Calculated properties

DD-RSH-CAM predicts that Se-site Cl in Ba2B4Se13 (P2_1/c, No. 14) (site 4e at 0.46 0.23 0.94) has a charge-state transition level (+1/0) referenced to the VBM of 1.08 eV, a charge-state transition level (+1/0) under the CBM of 1.63 eV, a charge-state transition level (0/-1) referenced to the VBM of 1.22 eV and a charge-state transition level (0/-1) under the CBM of 1.49 eV.
PET-MAD-S 1.6 (machine-learned potential) gives Sc2AlSe (R3m, No. 160) an enthalpy of formation of -0.97 eV atom⁻¹.
DFT (r2SCAN) predicts that Y2RhZn3 (Cm) has a plasma energy of 3.54 eV, an rms Fermi velocity ⟨v_F²⟩^(1/2) of 3.84 ×10⁵ m/s, a ρλ of 17.4 ×10⁻¹⁶ Ω m², a minimum plasma frequency of 2.63 eV, a largest principal value of ω_p of 4.70 eV and a best-axis ρλ of 11.4 ×10⁻¹⁶ Ω m².
DFT (r2SCAN) predicts that Th2Pd (I4/mcm, No. 140) has a mean atoms-in-molecules (AIM) charge on Th of 0.69 e and a mean atoms-in-molecules (AIM) charge on Pd of -1.37 e.
DFT (r2SCAN) gives the CoAlSi (010) surface (P2_1/m, No. 11) (terminated by CoAlSi over CoAlSi) a displacement of surface cobalt atoms away from the middle of the slab of -0.03 Å, a displacement of surface aluminum atoms away from the middle of the slab of 0.06 Å and a displacement of surface silicon atoms away from the middle of the slab of 0.07 Å.
r2SCAN+rVV10 gives SrPb2GeTe4 (P2/m) an energy separation ΔE to the next valence band of 0.57 eV.
DFT (r2SCAN) predicts that hexagonal YGaO3 (P6_3cm, No. 185) has an electron density-of-states effective mass of 0.41 m_0, a conduction band effective density of states N_c at room temperature of 6.6e+18 cm⁻³, an energy distance from the lowest conduction band to the next of 0.94 eV, an effective mass of holes of 3.8 m_0, a m_h* (DOS) of 13 m_0 and a VB effective density of states at room temperature of 1.2e+21 cm⁻³.
r2SCAN+rVV10 predicts that Zn2GaO3(NO3) (P-62m, No. 189) has an enthalpy of formation of -0.99 eV atom⁻¹.
DFT (r2SCAN) predicts that CrAu4 (I4/m) has an enthalpy of formation of -0.08 eV atom⁻¹.
DFT (r2SCAN) predicts that Sr2LaPd2 (P4/mbm, No. 127) has a plasma energy of 2.53 eV, an rms Fermi velocity ⟨v_F²⟩^(1/2) of 3.09 ×10⁵ m/s, a ρλ of 25.3 ×10⁻¹⁶ Ω m², a minimum plasma frequency of 2.24 eV, a largest principal value of ω_p of 3.01 eV and a best-axis ρλ of 19.5 ×10⁻¹⁶ Ω m².
r2SCAN+U predicts that Na3MnCr3O8 (R-3m, No. 166) has an electron density-of-states effective mass of 2.3 m_0, a conduction band effective density of states N_c at room temperature of 8.6e+19 cm⁻³, a separation between the lowest conduction band and the next one of the same spin of 0.23 eV, an effective mass of holes of 5.5 m_0, a m_h* (DOS) of 6.4 m_0 and a VB effective density of states at room temperature of 4.1e+20 cm⁻³.
r2SCAN+rVV10 shifted to the HSE06 gap gives MgSnAsP (I212121) a refractive index extrapolated to infinite wavelength of 2.97, a high-frequency dielectric constant of 8.80, a real part of the complex refractive index at 589 nm of 3.51, an optical birefringence (λ → ∞) of 0.046, a refractive-index anisotropy at 589 nm of 0.070 and a direct-transition absorption onset at α = 1 × 10⁴ cm⁻¹ of 1.80 eV.
r2SCAN+U gives VO2(M1) (P2_1/c, No. 14) (at 300 K) a median heat-carrier MFP of 4.5 nm, a median v_g (heat carriers) of 4.1 km s⁻¹ and a median τ of heat-carrying phonons of 1.2 ps.
HSE06 + spin-orbit coupling gives Si2Se (Cmcm, No. 63) an intrinsic Seebeck coefficient along the a axis at room temperature of -68 μV K⁻¹, an intrinsic Seebeck coefficient along the a axis at 600 K of -63 μV K⁻¹, an intrinsic Seebeck coefficient along the a axis at 900 K of -60 μV K⁻¹, a S_b (undoped, 300 K) of 964 μV K⁻¹, a S_b (undoped, 600 K) of 583 μV K⁻¹ and a S_b (undoped, 900 K) of 446 μV K⁻¹.
HSE12s predicts that the AgZn4 (001) surface (C2/m, No. 12) (11.0 Å film) (remark: doubtful) has a work function of 4.02 eV.
DFT (r2SCAN) predicts that Sc4FeGa12 (Im-3m, No. 229) has a single-crystal elastic constant C11 of 167 GPa, a single-crystal elastic constant C12 of 54.3 GPa and a single-crystal elastic constant C44 of 47.4 GPa.